DFT results

compound, space group, method, remark, result
DyAsS, "Pnma, No. 62", r²SCAN + SOC, "The undoped crystal's own electrons and holes change the coefficient by 10 μV/K or more up to 10¹⁹ per cm³ at 300 K, up to 10¹⁹ at 600 K and up to 10²⁰ at 900 K, and the second set's often at heavier doping and lower temperature too. Those values, of which some even have their sign reversed, hang on the gap, and on giving electrons and holes the same relaxation time. r2SCAN usually makes a gap too narrow. In the DFT code and without spin-orbit coupling, HSE06 gives these bands a gap of 0.03 eV", undoped conductivity over relaxation time (300 K) 2.2 ×10¹⁸ per Ω m s; undoped conductivity over relaxation time (600 K) 8.9 ×10¹⁸ per Ω m s; undoped conductivity over relaxation time (900 K) 16 ×10¹⁸ per Ω m s
Sr₃BiP, "P2₁/c, No. 14", r²SCAN+rVV10 shifted to the HSE06 gap, -, refractive index at long wavelengths 3.01; electronic permittivity 9.06; refractive index at 589 nm 3.38; birefringence at long wavelengths 0.058; birefringence at 589 nm 0.559; onset of direct absorption at 1 per μm 1.27 eV